VMo2B4 in Immm
functional: r²SCAN
remark: the magnetic order is undecided
total magnetic moment per formula unit: 0.00 μB

Ca4Ni2O7 in Cmce
functional: r²SCAN
remark: another spin order may be lower
total magnetic moment per formula unit: 2.00 μB

NaFeO3 in Cmcm
functional: r²SCAN
remark: the magnetic order is undecided
total magnetic moment per formula unit: 0.00 μB

NaRuO3 in Pn-3
functional: r²SCAN
total magnetic moment per formula unit: 0.00 μB